tetragonal Sn6PrLu [P4/mmm] was studied in r²SCAN (remark: another spin order may be lower), where its net magnetic moment equals 2.60 μB per formula unit. hexagonal PuKO2 [P63/mmc] was studied in r²SCAN, where its net magnetic moment equals 5.0 μB per formula unit. Within HSEsol, Ag16ScGa8Al7Se32 [I-4] is found to have a net magnetic moment of 0.00 μB per formula unit. Within r²SCAN, orthorhombic Ga3Cu2Sr [Cmcm] is found to have a net magnetic moment of 0.00 μB per formula unit.